Simulation summary

* Ga1 N1 Nb3 (space group Cmcm): linear response in r2SCAN total EPC strength 0.58
* N1 O1 Ti3 (space group Imm2), spin-orbit: if heavy: linear response in r2SCAN total EPC strength 0.69
* Hf1 Se1 Si1 (space group P4/nmm): linear response in PBEsol (remark: relaxed again to a c axis 11% shorter than its try's) total EPC strength 0.16
* YCBr (space group C2/m), spin-orbit: if heavy: linear response in r2SCAN total EPC strength 0.72